Simulation summary

GaAlO₂ (R3̄m) was studied in DFT-PBEsol, where its density of states within about 0.4 eV of the Fermi level equals 0.033 states/eV per atom.

Within hybrid DFT (HSE06), diffusion of the N_P-Va_P complex in indium monophosphide (q=+1) is found to have a migration barrier (in all three dimensions) of 2.64 eV and a top of the highest hop in which the guest moves of 2.64 eV.

Within DFT (r2SCAN), Sc6C2Bi3 (I4/mmm) is found to have a volume of 21.8 Å³/atom.

zinc blende-structured BN (110) with a Pd (111) overlayer was studied in r2SCAN+rVV10 (remark: this method failed its lab check), where its work of separation equals 1.76 J/m², its work of adhesion (at most twice the metal's surface energy) equals 1.76 J/m² and its contact angle equals 94 degrees.

CaPtN (P42/mmc) (+1.5% biaxial strain in the (110) plane) was studied in DFT (r2SCAN), where its lowest optical phonon at the zone centre (negative if imaginary) equals 56.56 cm⁻¹.

Within r2SCAN+rVV10, Cs₃Rb(TeO₃)₂ (P3̄m1) is found to have a hole mass (in the ab plane) of 12 m_e and a hole mass (along c) of 2.1 m_e.

YMoRu (Imma) was studied in DFT (r2SCAN), where its volume equals 18.6 Å³/atom.

Mg₂InSb₂ (P3̄m1) was studied in r2SCAN+rVV10, where its interband ε2 (0.5 eV) equals 0.93, its interband ε2 (0.75 eV) equals 3.8, its interband ε2 (1 eV) equals 11, its interband ε2 (1.25 eV) equals 17, its interband ε2 (1.5 eV) equals 15 and its interband ε2 (2 eV) equals 11.